DFT results

Q: What does r²SCAN give for Be3Ni (Pm-3m, no. 221)?
A: The net magnetic moment is 0.00 μB per formula unit.